| Formula | Functional | Calculated lower sheet's gap [eV] | Calculated upper sheet's gap [eV] |
|---|---|---|---|
| vertical PtTeS/ZrSe2 heterostructure of monolayers | HSE06 with r2SCAN's spin-orbit shift | 1.08 | 1.23 |
| vertical MoSTe/WSe2 heterostructure of monolayers | HSE06 with r2SCAN's spin-orbit shift | 1.72 | 1.49 |